- tetragonal Sr3BN3 (space group P4/mmm): HSE06 + spin-orbit coupling conductivity-to-relaxation-time ratio (undoped, a direction, 900 K) 0.0021 ×10¹⁸ per Ω m s, intrinsic electrical conductivity in the c direction divided by the relaxation time at 900 K 0.0023 ×10¹⁸ per Ω m s
- tetragonal Cu2MgGeSe4 (space group I-42m): HSE06 + spin-orbit coupling 600 K conductivity-to-relaxation-time ratio (undoped) 5.5e-05 ×10¹⁸ per Ω m s, 900 K conductivity-to-relaxation-time ratio (undoped) 0.0043 ×10¹⁸ per Ω m s